We ran r²SCAN on Ta3Fe7NiPt (P3m1, #156) and found that its largest spin magnetic moment in an atom-centered sphere is 2.55 μB.

We ran r²SCAN on YZn11Ge (C2/m, #12) (remark: metallic, and in good metals electrons carry most of the heat) and found that its B/G ratio is 2.03, its longitudinal sound velocity is 4.46 km/s, its sound velocity vT (shear mode) is 2.43 km/s, its average elastic wave velocity vm is 2.71 km/s, its Debye temperature TD is 324 K and its minimum phonon thermal conductivity is 0.83 W m⁻¹ K⁻¹.

When Na2MnTi2Te6 (C2/m, #12) is calculated with HSE, the theoretical band gap is 0.31 eV.

We ran r2SCAN+rVV10 with HSE06 band edges on Pnnm PtO2(010) on R-3m Sr3V2O8(01-12) and found that its ΔEv (film relative to the substrate) is 1.10 eV and its ΔEc (film relative to the substrate) is -2.02 eV.

When the Se 3d5/2 XPS peak of wurtzite magnesium selenide is calculated with HSE, the EB referred to the valence-band maximum (VBM) is 51.78 eV.

When Na2PbNpCl8 (P2/m) is calculated with r2SCAN+U, the volume per atom is 29.6 Å³ per atom.

We ran r²SCAN on Sb2OSe2 (Cmc2_1, #36) and found that its 5s orbital population per Sb atom (occupied states) is 1.8, its occupied Sb 5s band center relative to the valence band maximum is -8.14 eV, its 5p orbital population per Sb atom (occupied states) is 1.9, its occupied Sb 5p band center relative to the valence band maximum is -4.03 eV, its 2p orbital population per O atom (occupied states) is 4.9 and its occupied O 2p band center relative to the valence band maximum is -4.37 eV.

When Ti6AuC4 (Cmcm, #63) is calculated with r²SCAN, the intraband plasma frequency is 2.79 eV, the square root of the mean-square Fermi velocity is 3.21 ×10⁵ m/s, the resistivity–mean free path product (ρλ) is 22.0 ×10⁻¹⁶ Ω m², the smallest principal plasma frequency is 1.74 eV, the max. plasma freq. is 3.55 eV and the resistivity–mean free path product along the best axis is 14.3 ×10⁻¹⁶ Ω m².

We ran r²SCAN on SrZn2WN4 (I-42m, #121) and found that its absolute value of eQV_zz/h at the nitrogen nucleus is 1.68 MHz and its max. NQR freq. (N) is 1.56 MHz.

We ran r²SCAN on a statistically disordered mixed crystal of Cr0.75Hf0.25N (Fm-3m, #225) and found that its heat of formation is -1.07 eV/atom.

We ran r²SCAN on Sr2Pt4GaGe3 (P-4m2, #115) and found that its ε″ (interband, 3 eV) is 6.7 and its ε″ (interband, 5 eV) is 5.7.

We ran r2SCAN+rVV10 on melt-quenched amorphous Si24S76 (remark: a learned potential made the glass; this method failed its lab check; its conductivities tend to be low) and found that its AF thermal conductivity at 300 K is 0.200 W m⁻¹ K⁻¹ and its Dth at 300 K is 0.161 mm²/s.